DFT results

Calculations on YGdAl4 (F-43m, No. 216) with DFT-r2SCAN yield a unit cell volume (24 atoms) of 487.4 Å³.
With HSE06+D3, we obtain for Ta2CS2 (R-3m, No. 166) a unit cell volume (hexagonal axes) of 222.0 Å³ and a number of formula units Z of 3.
With DFT-r2SCAN, we obtain for Zr4MoPt (F-43m) a unit cell volume of 2042 Å³, a number of atoms in the cell of 96 and a volume per atom of 21.27 Å³.
With DFT-r2SCAN, we obtain for Sr3SeTe2 (P-3m1, No. 164) a unit cell volume (6 atoms) of 212.3 Å³ and a volume per atom of 35.38 Å³.
With DFT-r2SCAN, we obtain for ThCu2Si2 (I4/mmm, No. 139) a unit cell volume (Z = 2) of 165.3 Å³.
Calculations on KCu2F6 (Ima2, No. 46) with DFT-r2SCAN yield a unit cell volume (36 atoms) of 519.5 Å³.
Calculations on Heusler HfPd2Sn with r2SCAN-L yield a unit cell volume (Z = 4) of 285.6 Å³.
With DFT-r2SCAN, we obtain for BaZnAgSnGe (Imm2, No. 44) a unit cell volume of 243.7 Å³ and a number of formula units Z of 2.
Calculations on Ge4TeSe3 (P3m1, No. 156) with r2SCAN+rVV10 yield a unit cell volume of 199.1 Å³, a number of formula units Z of 1 and a volume per atom of 24.89 Å³.
Calculations on Sr2TeOF6 (Cc) with DFT-r2SCAN yield a unit cell volume (Z = 4) of 635.6 Å³.
Calculations on RbKCl2 (P4/mmm, No. 123) with DFT (LDA) yield a unit cell volume of 120.9 Å³ and a number of formula units Z of 1.
With optB88-vdW, we obtain for GaI2 (Cm) a unit cell volume (Z = 4) of 499.2 Å³.